{"compound": "Am3NbO6", "space_group": "P21/c", "method": "r2SCAN meta-GGA", "unit cell volume (Z = 2) [Å³]": 289.6}
{"compound": "cubic In₂MgBr₄", "space_group": "Fd3̄m, cubic", "method": "r2SCAN meta-GGA", "unit cell volume (Z = 8) [Å³]": 2037, "volume per atom [Å³]": 36.38}
{"compound": "triclinic magnesium pyroborate", "method": "SevenNet-l3i5+D3(BJ) (machine-learned potential)", "unit cell volume (18 atoms) [Å³]": 172.7, "volume per atom [Å³]": 9.592}
{"compound": "tetragonal MnAu₂GeSe₄", "space_group": "I4̄2m, tetragonal", "method": "vdW-DF2", "remark": "doubtful", "unit cell volume (Z = 2) [Å³]": 456.4}
{"compound": "tetragonal Cu₆CaGe₂", "space_group": "P4/mmm, tetragonal", "method": "r2SCAN meta-GGA", "unit cell volume [Å³]": 132.5, "number of formula units Z": 1}
{"compound": "trigonal Zn₂MgO₃", "space_group": "P3m1, trigonal", "method": "SevenNet-0 (machine-learned potential)", "unit cell volume (Z = 2) [Å³]": 148.2}
{"compound": "monoclinic HfTl₂Cl₄Br₂", "space_group": "C2/m, monoclinic", "method": "GGA-PBEsol", "unit cell volume [Å³]": 516.0, "number of formula units Z": 2}
{"compound": "tetragonal ZrHfC₂", "space_group": "I4₁/amd, tetragonal", "method": "GGA-PBEsol", "unit cell volume [Å³]": 199.5, "number of formula units Z": 4, "volume per atom [Å³]": 12.47}
{"compound": "monoclinic InBiTe₃", "space_group": "P2₁/m, monoclinic", "method": "r2SCAN+D3(BJ)", "unit cell volume [Å³]": 396.3, "number of formula units Z": 2, "volume per atom [Å³]": 39.63}
{"compound": "monoclinic ZnCdP₄", "space_group": "Pc, monoclinic", "method": "r2SCAN meta-GGA", "unit cell volume [Å³]": 257.3, "number of formula units Z": 2}
{"compound": "trigonal V₂Ta₂NiCo₆", "space_group": "P3m1, trigonal", "method": "r2SCAN meta-GGA", "unit cell volume [Å³]": 134.8, "number of atoms in the cell": 11}
{"compound": "Ta5Nb3", "space_group": "Im-3m", "method": "GGA-PBEsol", "unit cell volume [Å³]": 281.6, "number of atoms in the cell": 16, "volume per atom [Å³]": 17.60}